Calculated properties

r2SCAN+rVV10 run on NaZnScCl6 (P-31c) finished: volume = 23.2 Å³/atom
HSEsol run on ZrTa2O7 (C2/c) finished: volume = 12.0 Å³/atom
r²SCAN run on In₂Ga₃Al₂P₇ (R3m, rhombohedral), +0.75% [11̄00] uniaxial strain finished: volume = 21.9 Å³/atom
GFN1-xTB (tight binding) run on Ge3Si6C5 (R3m) (remark: doubtful: it relaxed to a cell whose proportions differ from the given one's by over 8%) finished: volume = 14.2 Å³/atom
r2SCAN+rVV10 run on Cr₅Te₈ (P3̄m1, trigonal) finished: volume = 25.3 Å³/atom
PET-OMAD-S (machine-learned potential) run on Ga5AlP3As3 (P3m1) finished: volume = 21.4 Å³/atom
r²SCAN run on LiAg₂SbSeS₃ (P2₁/c, monoclinic) finished: volume = 24.4 Å³/atom
r²SCAN run on CaYC4 (Cmmm), +3% uniaxial strain along [001] finished: volume = 14.9 Å³/atom
PET-OMat-S (machine-learned potential) run on SrCaCo₂In₈ (Pmm2, orthorhombic) finished: volume = 23.5 Å³/atom
r2SCAN+U run on Ba₂NiIr₃O₁₂ (C2/m, monoclinic) finished: volume = 13.2 Å³/atom
r2SCAN+U run on Li2YbVF8 (I-4) finished: volume = 10.6 Å³/atom
GGA-PBEsol run on V4PbC2As (P-6m2) finished: volume = 12.6 Å³/atom
HSE run on CaGa₂Bi₂ (P6₃/mmc, hexagonal) finished: volume = 30.2 Å³/atom
r²SCAN run on ScPtGaSi (Cmc21) finished: volume = 16.1 Å³/atom
TM run on NbPd₂ (I4/mmm, tetragonal) finished: volume = 15.7 Å³/atom
r2SCAN+D3(BJ)-ATM run on C₁₆H₄Br₄N₄ (P1̄, triclinic) finished: volume = 13.6 Å³/atom